Calculated properties

A neutral Se vacancy in MgZn5S5Se (P3m1) (48-atom cell, from the pure elements) was studied in PBEsol, where its formation energy equals 3.42 eV.

Within r2SCAN, Sn$_5$Pt$_2$ (#166) is found to have an electrons per atom (filled shells, Pt 5d) of 9.0, a band centre from the Fermi level (filled shells, Pt 5d) of -4.10 eV, an electrons per atom (filled shells, Sn 5s) of 1.5, a band centre from the Fermi level (filled shells, Sn 5s) of -7.52 eV, an electrons per atom (filled shells, Sn 5p) of 2.5 and a band centre from the Fermi level (filled shells, Sn 5p) of -3.95 eV.